compound & space group & functional & remark & result \\
\hline
Y$_{3}$AsSe$_{2}$ & C2/m, #12 & r²SCAN & - & ρ$_{calc}$ 5.71 g/cm^3; energy above the convex hull of competing phases -2 meV atom⁻¹; atomization energy per atom 5.39 eV/atom; total DOS at the Fermi energy 0.38 per eV per atom \\
amorphous silicon boron oxide (B/(Si+B) = 0.15) & - & r2SCAN+rVV10 & a learned potential made the glass & volumetric mass density 2.126 g/cm^3; E-modulus 53.6 GPa; average cation coordination number 3.85; mean bond length 1.591 angstrom; energy of formation ΔE$_{f}$ -2.92 eV/atom \\
NdIr$_{4}$B$_{4}$ & P4$_{2}$/n, #86 & r²SCAN & - & ρ$_{calc}$ 13.63 g/cm^3; energy above the convex hull of competing phases -29 meV atom⁻¹; total DOS at the Fermi energy 0.26 per eV per atom \\
Ti$_{8}$ZnPt$_{3}$ & C2/m, #12 & r²SCAN & - & ρ$_{calc}$ 9.008 g/cm^3; average nearest-neighbor distance 2.723 angstrom; lattice parameter along the a axis 8.834 angstrom; b lattice parameter 8.837 angstrom; unit-cell parameter c 5.358 angstrom; lattice parameter β (conventional cell) 114.3 deg \\
Mg2CdTeS2 & Cmc21 & r2SCAN+rVV10 & - & ρ$_{calc}$ 3.72 g/cm^3; energy above the convex hull of competing phases 110 meV atom⁻¹; atomization energy per atom 3.46 eV/atom \\
In$_{4}$BAs$_{2}$PSb$_{2}$ & Cm, #8 & r²SCAN & - & ρ$_{calc}$ 5.540 g/cm^3; average nearest-neighbor distance 2.439 angstrom; lattice parameter along the a axis 14.04 angstrom; b lattice parameter 4.204 angstrom; unit-cell parameter c 10.34 angstrom; lattice parameter β (conventional cell) 118.5 deg \\
Nb$_{4}$Mn$_{3}$Fe & Im$\bar{3}$m, #229 & r²SCAN & - & ρ$_{calc}$ 8.62 g/cm^3; energy above the convex hull of competing phases 75 meV atom⁻¹; atomization energy per atom 4.97 eV/atom; total DOS at the Fermi energy 0.44 per eV per atom \\
NaNi$_{2}$Se$_{2}$ & P$\bar{3}$m1, #164 & r²SCAN & - & ρ$_{calc}$ 5.43 g/cm^3; energy above the convex hull of competing phases 52 meV atom⁻¹; atomization energy per atom 3.63 eV/atom; total DOS at the Fermi energy 0.46 per eV per atom \\
La$_{4}$P$_{2}$Se & R$\bar{3}$m, #166 & r2SCAN+rVV10 & - & ρ$_{calc}$ 5.44 g/cm^3 \\
CaGaO$_{2}$Cl & C2/m, #12 & r2SCAN+rVV10 & - & ρ$_{calc}$ 3.72 g/cm^3; energy above the convex hull of competing phases -5 meV atom⁻¹; atomization energy per atom 5.04 eV/atom \\
Hf$_{2}$ON$_{2}$H$_{2}$ & R$\bar{3}$m, #166 & r2SCAN+D4 & - & ρ$_{calc}$ 9.35 g/cm^3; energy above the convex hull of competing phases 392 meV atom⁻¹; total DOS at the Fermi energy 0.13 per eV per atom \\
MnAl$_{2}$Si & P4$_{2}$/mnm, #136 & r²SCAN & - & ρ$_{calc}$ 3.76 g/cm^3; energy above the convex hull of competing phases 88 meV atom⁻¹; atomization energy per atom 3.93 eV/atom \\
BeCd$_{2}$Se$_{2}$Te & P3m1, #156 & PBEsol & - & ρ$_{calc}$ 5.498 g/cm^3; average nearest-neighbor distance 2.461 angstrom; lattice parameter along the a axis 4.184 angstrom; unit-cell parameter c 10.35 angstrom; average nearest-neighbor distance at the 4-coordinate Cd site 2.637 angstrom \\
CaTi$_{4}$O$_{8}$ & P$\bar{1}$, #2 & r2SCAN+U & - & ρ$_{calc}$ 3.45 g/cm^3; energy above the convex hull of competing phases 76 meV atom⁻¹ \\
Bi$_{3}$InS$_{6}$ & P2$_{1}$/m, #11 & rev-vdW-DF2 & - & ρ$_{calc}$ 6.32 g/cm^3; energy above the convex hull of competing phases 38 meV atom⁻¹ \\
Sc$_{2}$Se$_{2}$S & Fddd, #70 & r2SCAN+rVV10 & - & ρ$_{calc}$ 4.07 g/cm^3; energy above the convex hull of competing phases 4 meV atom⁻¹; atomization energy per atom 5.43 eV/atom \\